crystal, space group, method, result
Mg3CdSe2Te2, R3m, r²SCAN, "volume of the conventional unit cell (hexagonal axes, 24 atoms) 730.8 Å³"
wurtzite AlAs, P6_3mc, PET-OMat-S (machine-learned potential), cell volume V 94.23 Å³; number of atoms in the cell 4